Simulation summary

Compound	Symmetry	Method	Result
CuAlGe	F-43m	PET-MAD-S 1.6 (machine-learned potential)	cell volume 188.8 Å³; number of formula units Z 4; volume per atom 15.73 Å³
Sc$_{3}$Ir$_{2}$Ga$_{3}$	P$\bar{6}$2m	DFT (r2SCAN)	cell volume 142.6 Å³; number of formula units Z 1
Hg5Se4Te	R3m	PET-MAD-S 1.6 (machine-learned potential)	cell volume (hexagonal axes) 927.1 Å³; number of atoms in the cell 30; volume per atom 30.90 Å³
HfSi$_{3}$C$_{4}$	Amm2	DFT (PBEsol)	cell volume 187.1 Å³; number of atoms in the cell 16
MgCuO2	P-6m2	DFT (PBE)	cell volume (Z = 1) 44.81 Å³
Ca5Si4B30	Pmma	DFT (r2SCAN)	cell volume (Z = 2) 873.6 Å³
LiYRhSb	F$\bar{4}$3m	DFT-LDA	cell volume 275.6 Å³; number of atoms in the cell 16; volume per atom 17.23 Å³
InGa$_{2}$Al$_{3}$As$_{5}$P	Cm	DFT (r2SCAN)	cell volume (Z = 2) 558.6 Å³
La$_{3}$LuCu$_{2}$O$_{8}$	P4mm	r²SCAN+U	cell volume (Z = 1) 191.7 Å³
Cs3Rb3O2Br2	Fmmm	DFT (PBE)	cell volume 1512 Å³; number of atoms in the cell 40
AuPdSn	Imm2	DFT (r2SCAN)	cell volume (Z = 2) 120.1 Å³
H$_{3}$Te$_{2}$	P1	rev-vdW-DF2	cell volume 203.9 Å³; number of atoms in the cell 10; volume per atom 20.39 Å³